Formula  Method  Remark  Effective gate work function φm,eff [eV]
largely disordered LuZn on amorphous Al2O3  r2SCAN meta-GGA  a learned potential made the glass; this method failed its lab check  3.479